- (110)-oriented Bi$_{3}$SbO$_{7}$ surface (space group P$\bar{1}$, No. 2): r2SCAN surface energy σ 0.40 J/m²
- ScGaAl2S6 (space group C2/c), at 300 K: r2SCAN phonon frequency below which 50% of the heat is carried for a grain size of 100 nm 66 1/cm, phonon frequency below which 90% of the heat is carried for a grain size of 100 nm 393 1/cm